## V2S5 [P1], (100) surface
DFT (r2SCAN) results
E_surf: 0.27 J m-2

## RuCu3Al6 [P3m1]
DFT (r2SCAN) results
volume per atom: 14.8 A^3/atom

## rhombohedral GeSb₂Te₄(0001) on a hexagonal WS₂(0001) substrate
r2SCAN+rVV10 with HSE06 band edges results
hole barrier from GeSb₂Te₄ into WS₂: 0.809 eV

## Mn-Cr-Al compound Mn₂CrAl [P4/mmm, #123]
DFT (r2SCAN) results
Mn 3d projected DOS at the Fermi level (states/eV per Mn atom): 0.60
Cr 3d projected DOS at the Fermi level (states/eV per Cr atom): 0.95
Al 3p projected DOS at the Fermi level (states/eV per Al atom): 0.21

## As₂Cs₂H₂O₇ [C2/c, #15]
DFT (r2SCAN) results
shortest H–O bond length: 1.02 Å
shortest As–O bond length: 1.64 Å
shortest Cs–O bond length: 3.06 Å

## LiUCl4 [I41/a]
r2SCAN+U results
modulus of the chlorine nuclear quadrupole coupling e²Qq/h: 10.6 MHz
highest Cl NQR frequency: 5.36 MHz

## Na2SnTeO6 [R3]
HSE06+BSE results
ground-state direct-exciton binding energy: 0.864 eV
RI at 589 nm (incl. excitons): 1.909

## S₂Se₃TeTi₃ [P1, #1]
DFT (LDA) results
electronic density of states near the Fermi level (within about 0.2 eV): 0.334 states/eV per atom

## La₄PSe₂Si [P2/m, #10]
r2SCAN+rVV10 results
bandwidth of hyperbolic dispersion: 0.00 eV
mean imaginary dielectric constant ε₂ due to interband transitions at wavelengths of 800 to 2500 nm: 3.8

## In₆S₅Se₃ [R3m, #160], Cd replacing In (Cd_In) (next to 4 S), 1-in-12 replacement
r2SCAN+SOC results
remark: doubtful: it includes the strain energy of another functional's geometry
substitution energy E_sub: -0.84 eV

## strontium manganese iridium phosphide SrMnIrP₂ [I4̄m2, #119]
DFT-PBEsol results
remark: without LO-TO splitting
highest Γ-point phonon frequency: 405 cm⁻¹

## Mg2Rh3Ga [Cmmm]
DFT (r2SCAN) results
net magnetization: 0.00 μB per atom